Computed values

Q: What does r2SCAN+U shifted to the HSE06 gap give for Cs3U2SCl10 in I4/mmm, tetragonal?
A: The refractive index in the long-wavelength limit is 2.05, the clamped-ion dielectric permittivity ε(∞) is 4.18, the n at 589 nm is 1.71, the Δn (long-wavelength limit) is 0.785, the Δn(589 nm) is 0.304 and the direct absorption edge (α = 1 μm⁻¹) is 1.14 eV.